Computed values

Compound & Space group & Functional & Result \\
\hline
Fe4OTe5 & Pmc21 & r2SCAN meta-GGA & unit-cell volume (20 atoms) 588.4 Å³; volume per atom 29.42 Å³ \\
MgCdZn4O6 & P3m1, #156 & GGA-PBE & unit-cell volume (Z = 1) 156.8 Å³ \\
Fr2KIBr2 & C2/m & GGA-PBEsol & unit-cell volume (24 atoms) 1132 Å³ \\
SrMn2N2 & P-3m1, #164 & r2SCAN meta-GGA & unit-cell volume (5 atoms) 69.15 Å³ \\
MgCd2ZnSe4 & I-4, #82 & r2SCAN+rVV10 & unit-cell volume (16 atoms) 418.7 Å³; volume per atom 26.17 Å³ \\
Hf4ZnN2 & Cmcm, #63 & r2SCAN meta-GGA & unit-cell volume 416.4 Å³; number of atoms in the cell 28; volume per atom 14.87 Å³ \\
Pd5Ag2Au2 & P-1 & r2SCAN meta-GGA & unit-cell volume (Z = 1) 143.6 Å³ \\
O3-lithium cobalt oxide & - & PET-OMAD-S (machine-learned potential) & unit-cell volume (hexagonal axes) 94.73 Å³; number of formula units Z 3 \\
TlHgBr3 & Cmcm, #63 & r2SCAN+rVV10 & unit-cell volume (Z = 4) 600.2 Å³ \\
orthorhombic silicon diarsenide & Pbam, #55 & r2SCAN+rVV10 & unit-cell volume 558.5 Å³; number of atoms in the cell 24; volume per atom 23.27 Å³ \\
Ti5TaC6 & C2/m & r2SCAN meta-GGA & unit-cell volume (Z = 2) 247.4 Å³ \\
Pb2AlBiO6 & I4/m, #87 & r2SCAN meta-GGA & unit-cell volume (20 atoms) 256.4 Å³ \\
MnCoNi6 & P4/mmm & PET-OMat-S (machine-learned potential) & unit-cell volume 88.58 Å³; number of formula units Z 1; volume per atom 11.07 Å³ \\
trigonal barium disilicide & P-3m1, #164 & PET-MAD-S 1.6 (machine-learned potential) & unit-cell volume 76.08 Å³; number of atoms in the cell 3 \\
Ag6AsPS8 & Pm, #6 & GGA-PBEsol & unit-cell volume (16 atoms) 338.7 Å³; volume per atom 21.17 Å³ \\
SrV3NSe4 & C2/m, #12 & r2SCAN meta-GGA & unit-cell volume 367.6 Å³; number of formula units Z 2 \\
VWIr2 & Cmmm, #65 & SevenNet-0 (machine-learned potential) & unit-cell volume 117.7 Å³; number of formula units Z 2 \\
CrRh3 & Pm-3m, #221 & r2SCAN meta-GGA & unit-cell volume (4 atoms) 54.20 Å³ \\
NbTiAl10 & P312, #149 & GGA-PBE & unit-cell volume 196.1 Å³; number of formula units Z 1 \\
UFe2P2 & I4/mmm, #139 & GGA-PBEsol & unit-cell volume (10 atoms) 130.1 Å³ \\
W3Al & Pm-3n & GGA-PBEsol & unit-cell volume 121.9 Å³; number of formula units Z 2 \\
NbN & I41md & GGA-PBEsol & unit-cell volume 85.20 Å³; number of atoms in the cell 8 \\
La3Pt2Si4 & C2/m & r2SCAN meta-GGA & unit-cell volume (Z = 2) 401.0 Å³ \\
Sn2Al & I4/mmm & DFT-LDA & unit-cell volume (6 atoms) 137.2 Å³ \\
CdGdNiGe2 & F222, #22 & SevenNet-l3i5 (machine-learned potential) & unit-cell volume 383.0 Å³; number of formula units Z 4 \\
LuCoIrGe2 & I-4m2, #119 & GGA-PBEsol & unit-cell volume (Z = 2) 159.8 Å³; volume per atom 15.98 Å³ \\
Pt2Pd2Zn & Immm, #71 & r2SCAN meta-GGA & unit-cell volume 147.6 Å³; number of atoms in the cell 10 \\
SrHfSnS5 & P21 & r2SCAN meta-GGA & unit-cell volume (80 atoms) 1928 Å³ \\
Ge4SnC3 & P3m1, #156 & HSE06 hybrid DFT & unit-cell volume (Z = 1) 125.0 Å³; volume per atom 15.62 Å³ \\
V2Ir3Hg & P4/mmm, #123 & r2SCAN meta-GGA & unit-cell volume (6 atoms) 89.95 Å³ \\
PbPr2Se4 & I-42d & r2SCAN+rVV10 & unit-cell volume 740.9 Å³; number of formula units Z 4 \\
Ta4Se2S5 & R3 & r2SCAN+rVV10 & unit-cell volume (hexagonal axes) 1237 Å³; number of formula units Z 6 \\